DFT results

Within Boltzmann equation in PET-MAD, on a structure that the potential relaxed and DFT didn't, ScLaS3 (Pnma) (temperature: 300) is found to have an average κ_L at room temperature (MLIP, BTE) of 2.95 W/(m K), a lattice thermal conductivity (LTC) along the highest-LTC direction, MLFF-based BTE, 300 K of 3.08 W/(m K), a min. principal κ_L (300 K, BTE, MLIP) of 2.76 W/(m K), a max-to-min anisotropy ratio of the phonon thermal conductivity at room temperature from BTE calculations with a machine-learned force field of 1.12, a MLIP-BTE average κ_lat at room temperature with no isotope scattering of 2.97 W/(m K) and an average fractional linewidth Γ/ω at room temperature from the phonon BTE with an ML potential of 1.8 %.

1T-GeS2 (P-3m1) (no spin) was studied in HSE06+D3, where its calculated E_gap equals 1.5 eV. When GeS2 (amorphous, glass) is measured, the optical gap is 3.2 eV (approximate).

Within r2SCAN+rVV10, Cu2TlTe2 (I4/mmm) is found to have a magnetic moment of 0.0 μB/atom.

Within DFT (r2SCAN), CrCsH3 (P3121) is found to have a density of 3.92 g/cm3, a formation energy with respect to competing phases of 154 meV/atom and an energy of cohesion of 2.27 eV per atom.

Within DFT (r2SCAN), CaSiN2 (Pna21) is found to have a ΔE_f of -1.4 eV per atom.

Within DFT (r2SCAN), Zn3NiLu3Ge2 (P-62m) is found to have a 300 K resistivity of 8-nm-wide square nanowires calculated with the r²SCAN functional of 60.5 μΩ cm.

Within GW (G0W0@PBE), SnGeSi4 (I-4m2) (+1.5% biaxial strain in the (001) plane) is found to have a calculated E_gap of 0.7 eV.

Ga (Cmce) (+1% uniaxial strain along [100], other dimensions held) was studied in DFT (PBEsol), where its EPC constant λ equals 0.460 and its average distance an electron travels between collisions at room temperature equals 12.08 nm. Experiment gives unstrained Ga (Cmce) an electron–phonon coupling constant of 0.4.

Within DFT-LDA, B2 AlCo (-1% uniaxial strain along [001]) (remark: doubtful) is found to have a mean Fermi speed of 2.969 10⁵ m/s.

Within DFT (r2SCAN), zinc-blende SnGe (-0.8% biaxial strain in the (001) plane) is found to have an average volume per atom of 28 Å³/atom.

BeEuLiF5 (P3) was studied in DFT (r2SCAN), where its density equals 5.01 g/cm3, its formation energy with respect to competing phases equals 63 meV/atom and its energy of cohesion equals 5.10 eV per atom.

wurtzite MgS was studied in GW (G0W0@PBE), where its calculated E_gap equals 5.1 eV.

A substitutional Hf dopant (HfTi) in α-Ti (1 in 36) was studied in DFT (PBE), where its substitution energy equals 0.2 eV.

A sheet of 3R-NbS2 (R3m) (3 layers) was studied in PBE+D3(BJ), where its cleavage energy equals 0.6 J m⁻².

Pt2Pd (Immm) was studied in PET-OMat-S (machine-learned potential), where its average volume per atom equals 15 Å³/atom.

Within DFT (PBEsol), K3P (Fm-3m) is found to have a lowest zone-center optical phonon frequency (negative if imaginary) of 78.41 cm-1.

Co2KO4 (P21/m) was studied in r2SCAN+U, where its ΔE_f equals -1.3 eV per atom.

Within r2SCAN+rVV10, BaLi2GeS4 (I-42m) is found to have an average volume per atom of 22 Å³/atom.

fluorite-type Ga2Pt was studied in DFT (r2SCAN), where its solar absorptance of a flat surface equals 22 %, its plasmonic quality factor −ε_1/ε_2 at 633 nm equals 2.57, its spectral reflectance at 633 nm equals 84 %, its visible light transmittance of a film 10 nm thick equals 50 %, its polarization contrast in reflectance at 633 nm equals 0 points and its average interband ε_2 from 800 to 2500 nm equals 20.7.

MnY2KO5 (Immm) was studied in r2SCAN+U, where its average volume per atom equals 13 Å³/atom.

Ni2MnTeO6 (R3) was studied in DFT (r2SCAN), where its density equals 6.15 g/cm3 and its energy of cohesion equals 4.50 eV per atom.

Within r2SCAN+U+rVV10, CoTeO3 (Pnma) is found to have a calculated E_gap of 2.8 eV.

Within DFT (r2SCAN), ZnPt2Co2 (I4/mmm) is found to have an average volume per atom of 13 Å³/atom.

Within a calculation of masses (PBEsol's bands fitted to HSE06's, without spin-orbit coupling), Cd2GeSe4 (I-42m) is found to have an assured conduction-band density of states effective mass at the HSE06 level of 0.20 m_0 and a HSE06 limited electron DOS mass of 0.20 m_0.